HfS1.487O0.513 in P-3m1, randomly substituted solid solution
functional: r2SCAN+rVV10
ΔH_mix: 20.5 meV/atom
symmetric Margules parameter W: 0.161 eV per shared site
mass per unit volume: 6.12 g cm⁻³
excess volume relative to Vegard's law: 6.5 %

SrMo0.5Co0.5O3 in Pm-3m, randomly substituted solid solution
functional: r2SCAN+U
ΔH_mix: -176.8 meV/atom
symmetric Margules parameter W: -3.536 eV per shared site
net magnetic spin moment μ_spin: 0.28 μB/atom
mass per unit volume: 5.70 g cm⁻³
excess volume relative to Vegard's law: 1.9 %

Zr0.975Si0.025O2 in P21/c, randomly substituted solid solution
functional: r²SCAN
ΔH_mix: 15.4 meV/atom
symmetric Margules parameter W: 1.901 eV per shared site
mass per unit volume: 5.72 g cm⁻³
excess volume relative to Vegard's law: 0.7 %

W0.75V0.25 in Im-3m, randomly substituted solid solution
functional: r²SCAN
ΔH_mix: -72.1 meV/atom
symmetric Margules parameter W: -0.384 eV per shared site
mass per unit volume: 16.4 g cm⁻³
excess volume relative to Vegard's law: 0.2 %